Fe$_{2}$GeO$_{5}$ (I4$_{1}$/amd, tetragonal)
functional: r2SCAN+U
net magnetic moment μ: 0.00 μB/atom

Fe$_{3}$Ni$_{3}$B$_{2}$(10$\bar{1}$) surface (P2$_{1}$, monoclinic)
functional: r2SCAN meta-GGA
E$_{surf}$: 2.46 J m⁻²

W$_{2}$MoSe$_{4}$Te$_{2}$ (P3m1, trigonal)
functional: r2SCAN+D3(BJ)
a-axis lattice constant: 3.370 Å
lattice parameter c: 20.79 Å
theoretical density: 8.402 g/cm³
average nearest-neighbor distance: 2.594 Å

CaMgF$_{4}$ (C2/c, monoclinic)
functional: r2SCAN meta-GGA
per-axis rms displacement of Ca atoms from equilibrium at 0 K: 0.047 Å
per-axis rms displacement of Mg atoms from equilibrium at 0 K: 0.051 Å
per-axis rms displacement of F atoms from equilibrium at 0 K: 0.062 Å

ordered Hg$_{0.75}$Cd$_{0.25}$Se (I$\bar{4}$2m, tetragonal)
functional: r2SCAN+rVV10
distance between the nearest cadmium and selenium atoms: 2.64 Å
distance between the nearest mercury and selenium atoms: 2.66 Å

Co$_{73}$Ta$_{12}$Si$_{9}$P$_{6}$ metallic glass (at.%)
functional: r2SCAN meta-GGA
remark: a learned potential made the glass
density (d): 9.825 g/cm³
average coordination number: 12.295
average bond length d$_{avg}$: 2.548 Å
E$_{form}$: -0.089 eV per atom

FeNi$_{4}$Pd (C2/m, monoclinic)
functional: r2SCAN meta-GGA
incompressibility: 204 GPa

Hf2TaSSe5, neutral Se vacancy (site 1 of 5) in a sheet, 27-atom cell, from the pure elements
functional: SevenNet-0 (machine-learned potential)
energy of formation: 2.43 eV

Zr$_{5}$Sb$_{3}$As (P6$_{3}$/mcm, hexagonal)
functional: PBEsol+SOC
electrical resistivity along the a axis at 300 K: 89 μΩ-cm
resistivity parallel to c at 300 K: 45 μΩ-cm

theta-Al$_{2}$O$_{3}$ (C2/m, monoclinic), Hf$_{\mathrm{Al}}$–Hf$_{\mathrm{Al}}$
functional: HSE06 hybrid DFT
remark: the host may rearrange around Hf_Al–Hf_Al(-2)
E$_{b}$ (> 0 is attractive) for Fermi energy at the conduction band edge: 0.74 eV

Cu$_{2}$C$_{2}$N$_{3}$H$_{2}$Br$_{2}$ (C2/c, monoclinic)
functional: r2SCAN meta-GGA
electric field gradient V$_{zz}$ at Br: 19.4 ×10²¹ V/m²
η of the EFG at Br: 0.50
magnitude of the Br quadrupole coupling constant: 145 MHz
highest NQR transition frequency for Br: 75.3 MHz

Mg$_{4}$SnO$_{5}$ (P2$_{1}$/c, monoclinic)
functional: r2SCAN+rVV10
theoretical density: 4.19 g/cm³
energy relative to the most stable decomposition products: 45 meV per atom
cohesive energy E$_{c}$: 5.17 eV per atom